First-principles data

Within r2SCAN meta-GGA, cubic Ba2CoSbO6 in Fm-3m (remark: not the ground state; doubtful: the run may have ended in a false, metastable or unconverged electronic or spin state) is found to have a min. optical phonon freq. at Γ (imag. as negative) of -938.5 cm⁻¹. orthorhombic SrCaPb in Pnma (calculated at 600 K) was studied in r2SCAN meta-GGA, where its lattice thermal conductivity κ_L equals 0.69 W m-1 K-1, its monoisotopic lattice thermal conductivity equals 0.69 W m-1 K-1, its lattice thermal conductivity including grain-boundary scattering (100 nm grains) equals 0.58 W m-1 K-1, its lattice component of thermal diffusivity equals 0.60 mm²/s, its isochoric volumetric heat capacity equals 1.15 MJ/(m³ K) and its anharmonic phonon line width in % of frequency (heat-capacity-weighted average) equals 3.6.